DFT results

| compound | space group | case | method | result |
|---|---|---|---|---|
| Ca₂SnO₂S₂ | C2/m | evaluated at temperature T = 300 K | r²SCAN | third-order anharmonic force in classically sampled thermal configurations as a percent of the harmonic force 18; percentage contribution of four-phonon processes to the scattering of heat-carrying phonons 12; off-diagonal contribution to lattice thermal conductivity in percent 6 |
| Li2FeSiO4 | Pmn21 | at 300 K | r2SCAN+U | third-order anharmonic force in classically sampled thermal configurations as a percent of the harmonic force 16; percentage contribution of four-phonon processes to the scattering of heat-carrying phonons 6; off-diagonal contribution to lattice thermal conductivity in percent 3 |
| olivine-type Mg₂SiS₄ | - | evaluated at temperature T = 300 K | r²SCAN | third-order anharmonic force in classically sampled thermal configurations as a percent of the harmonic force 16; percentage contribution of four-phonon processes to the scattering of heat-carrying phonons 5; off-diagonal contribution to lattice thermal conductivity in percent 9 |
| Sr₂NBr | R3̄m | evaluated at temperature T = 300 K | r²SCAN | third-order anharmonic force in classically sampled thermal configurations as a percent of the harmonic force 17; percentage contribution of four-phonon processes to the scattering of heat-carrying phonons 11; off-diagonal contribution to lattice thermal conductivity in percent 4 |
| BiFeO₃ | C2/c | evaluated at temperature T = 300 K | r2SCAN+U | third-order anharmonic force in classically sampled thermal configurations as a percent of the harmonic force 15; percentage contribution of four-phonon processes to the scattering of heat-carrying phonons 19; off-diagonal contribution to lattice thermal conductivity in percent 31 |
| Y₃ONS₂ | C2/m | evaluated at temperature T = 600 K | r²SCAN | third-order anharmonic force in classically sampled thermal configurations as a percent of the harmonic force 21; percentage contribution of four-phonon processes to the scattering of heat-carrying phonons 11; off-diagonal contribution to lattice thermal conductivity in percent 8 |
| BaAl₂O₄ | Ama2 | evaluated at temperature T = 300 K | r²SCAN | third-order anharmonic force in classically sampled thermal configurations as a percent of the harmonic force 15 |
| Mg₂MnCr₃S₈ | R3̄m | evaluated at temperature T = 300 K | r²SCAN | third-order anharmonic force in classically sampled thermal configurations as a percent of the harmonic force 17; percentage contribution of four-phonon processes to the scattering of heat-carrying phonons 5; off-diagonal contribution to lattice thermal conductivity in percent 3 |
| ZnInON | Pmc2₁ | evaluated at temperature T = 600 K | r²SCAN | third-order anharmonic force in classically sampled thermal configurations as a percent of the harmonic force 28; percentage contribution of four-phonon processes to the scattering of heat-carrying phonons 16; off-diagonal contribution to lattice thermal conductivity in percent 3 |
| GdBi2AuO6 | P2/m | at 300 K | r²SCAN | third-order anharmonic force in classically sampled thermal configurations as a percent of the harmonic force 16; percentage contribution of four-phonon processes to the scattering of heat-carrying phonons 6; off-diagonal contribution to lattice thermal conductivity in percent 6 |
| baddeleyite TiO₂ | - | evaluated at temperature T = 600 K | r²SCAN | third-order anharmonic force in classically sampled thermal configurations as a percent of the harmonic force 17; percentage contribution of four-phonon processes to the scattering of heat-carrying phonons 9; off-diagonal contribution to lattice thermal conductivity in percent 22 |
| YAlIrO6 | P-31c | at 300 K | r²SCAN | third-order anharmonic force in classically sampled thermal configurations as a percent of the harmonic force 13; percentage contribution of four-phonon processes to the scattering of heat-carrying phonons 3; off-diagonal contribution to lattice thermal conductivity in percent 3 |
| InAsS | P2₁/m | evaluated at temperature T = 300 K | r2SCAN+rVV10 | third-order anharmonic force in classically sampled thermal configurations as a percent of the harmonic force 18; percentage contribution of four-phonon processes to the scattering of heat-carrying phonons 30; off-diagonal contribution to lattice thermal conductivity in percent 12 |
| SnSe | P2₁/m | evaluated at temperature T = 300 K | r2SCAN+rVV10 | third-order anharmonic force in classically sampled thermal configurations as a percent of the harmonic force 24; percentage contribution of four-phonon processes to the scattering of heat-carrying phonons 15; off-diagonal contribution to lattice thermal conductivity in percent 7 |
| Ni₂TiO₄ | Fd3̄m | evaluated at temperature T = 600 K | r2SCAN+U | third-order anharmonic force in classically sampled thermal configurations as a percent of the harmonic force 24; percentage contribution of four-phonon processes to the scattering of heat-carrying phonons 7; off-diagonal contribution to lattice thermal conductivity in percent 7 |
| ScP₃O₉ | Cc | evaluated at temperature T = 300 K | r²SCAN | third-order anharmonic force in classically sampled thermal configurations as a percent of the harmonic force 13 |